First-principles data

With r2SCAN+U, we obtain for Rb2Nb6VCl18 in R-3 a root-mean-square displacement of Rb along one axis at 298 K of 0.165 Å, a root-mean-square displacement of Nb along one axis at 298 K of 0.085 Å, a root-mean-square displacement of V along one axis at 298 K of 0.095 Å and a root-mean-square displacement of Cl along one axis at 298 K of 0.113 Å.

Calculations on Ta2NbRu in P4/mmm (-2.25% biaxial strain in the (100) plane, other dimensions held) with HSE06 yield a lowest optical phonon frequency at Γ (imaginary shown as negative) of 133.2 cm^-1.

With PBEsol, we obtain for Pt5CdSi in P4/mmm a DOS near EF (about ±0.4 eV) of 0.648 states/eV per atom.

Calculations on LaMg2Au4Al in R-3m with r²SCAN yield an orbital-resolved DOS at EF for La 5d (eV⁻¹ per La atom) of 1.07, an orbital-resolved DOS at EF for La 4f (eV⁻¹ per La atom) of 0.083, an orbital-resolved DOS at EF for Au 5d (eV⁻¹ per Au atom) of 0.069 and an orbital-resolved DOS at EF for Al 3p (eV⁻¹ per Al atom) of 0.45.

Calculations on NiCr2S4 in C2/m with r2SCAN and PBEsol+U yield a highest infrared-active longitudinal optical mode frequency of 386 cm^-1.

Calculations on Y4Se3S3 in Pmc21 with r²SCAN yield a computed minimum vertical band gap of 1.102 eV.

Calculations on Tl2NpTa3O12 in R-3m with r²SCAN yield a Vzz(Tl) of 2.78 ×10²¹ V/m², an EFG asymmetry parameter η at the Tl site of 0.00, a Vzz(Np) of -4.40 ×10²¹ V/m², an EFG asymmetry parameter η at the Np site of 0.00, a Vzz(Ta) of 25.1 ×10²¹ V/m² and an EFG asymmetry parameter η at the Ta site of 0.11.

With HSE06 with spin–orbit coupling, we obtain for TlInS2 in R-3m a σaa/τ at zero doping and T = 600 K of 4.9e-05 ×10¹⁸ per Ω m s, a σaa/τ at zero doping and T = 900 K of 0.0045 ×10¹⁸ per Ω m s, an intrinsic c-axis conductivity normalised by the relaxation time τ at 600 K of 0.00017 ×10¹⁸ per Ω m s and an intrinsic c-axis conductivity normalised by the relaxation time τ at 900 K of 0.014 ×10¹⁸ per Ω m s.

With HISS+SOC, we obtain for Hf2CuNi3Al2 in P-4m2 a DOS near EF (about ±0.2 eV) of 0.406 states/eV per atom.

With r2SCAN+rVV10 shifted to the HSE06 gap, we obtain for Cs2PtBrCl5 in I4mm a long-wavelength limit of the optical refractive index n∞ of 1.92, a clamped-ion dielectric permittivity ε(∞) of 3.70, a real part of the complex refractive index at 589 nm of 2.00, an optical birefringence (λ → ∞) of 0.054, a birefringence value (Δn) at λ = 589 nm of 0.074 and an Abbe number (νd) of 16.

With r²SCAN, we obtain for Hf2NiP2 in P63/mmc an unscreened intraband plasma energy of 2.61 eV, a smallest principal Drude plasma energy ħω_p of 2.48 eV, a lowest plasmon energy ħω_pl of 19.78 eV, an opaque-surface solar absorptance α_sol of 45 %, a VLT (10 nm film) of 21 % and a spectral extent of optical hyperbolicity of 0.00 eV.

With HSE06 with spin–orbit coupling, we obtain for the GaAs/Ga0.625Al0.375As heterojunction on Al0.9375Ga0.0625As(001) a conduction-band offset (Ga0.625Al0.375As minus GaAs) of 0.292 eV, a valence-band offset (GaAs minus Ga0.625Al0.375As) of 0.223 eV, a computed bandgap of GaAs of 1.27 eV and a computed bandgap of Ga0.625Al0.375As of 1.79 eV.

Calculations on RbScP2S7 in C2 with r2SCAN+rVV10 yield a conduction-band effective mass of 0.85 m_e.

In the lab, Cs2Hg6S7 (P42nm) shows a band gap of 1.63 eV (single crystal, direct, undoped). Calculations on Cs2Hg6S7 in P42nm (on the r2SCAN+rVV10 structure) with an optimally tuned hybrid with spin-orbit coupling yield a computed bandgap energy of 1.92 eV.

Calculations on Er2Zn(SO4)2(TeO3)2 in P-1 with r²SCAN (remark: without LO-TO splitting) yield an ω_max(Γ) of 1164 cm^-1.

With r2SCAN with HSE06 band edges, we obtain for an Al_Ca center in titanite-type CaAlTaO5 a (0/1+) level relative to the valence band maximum of 4.54 eV, a (0/1+) level's depth below the conduction band minimum of 1.01 eV, a (1-/0) level relative to the valence band maximum of 4.57 eV and a (1-/0) level's depth below the conduction band minimum of 0.98 eV.

With r²SCAN, we obtain for Na2TlPuO6 in P21/c a largest local spin moment inside an integration sphere of 1.06 μB and a stabilization energy of the best altermagnetic state over the best competing magnetic state of -0.7 meV per magnetic atom.

With HSE06, we obtain for Ca4SbBr5 in C2/m a computed minimum vertical gap between the valence and conduction bands of 2.06 eV.

Calculations on La7Pt2Ge2 in Imm2 with r²SCAN yield a total magnetic moment per atom of 0.28 Bohr magnetons per atom.

With r²SCAN, we obtain for LaAuZn11 in C2/m an orbital-resolved DOS at EF for La 5d (eV⁻¹ per La atom) of 0.73, an orbital-resolved DOS at EF for La 4f (eV⁻¹ per La atom) of 0.084, an orbital-resolved DOS at EF for Au 5d (eV⁻¹ per Au atom) of 0.059 and an orbital-resolved DOS at EF for Zn 3d (eV⁻¹ per Zn atom) of 0.006.

Calculations on Co2As2O7 in Cm with HSE06 yield a maximum absolute site-projected moment within Co spheres of 2.63 μB.

With r2SCAN+rVV10, we obtain for HfSeS in P3m1 a ⟨q_Bader⟩(Hf) of 2.16 e, a ⟨q_Bader⟩(Se) of -1.02 e and a ⟨q_Bader⟩(S) of -1.14 e.

With r²SCAN, we obtain for CrMnZn in Imm2 an unscreened intraband plasma energy of 3.52 eV, a smallest principal Drude plasma energy ħω_p of 1.16 eV, a lowest plasmon energy ħω_pl of 13.51 eV, an onset of interband transitions of 0.68 eV, an opaque-surface solar absorptance α_sol of 51 % and a VLT (10 nm film) of 23 %.

With r2SCAN+rVV10, we obtain for Ce5Sb3 in P63/mcm a Sb magnetic moment of -0.04 μB.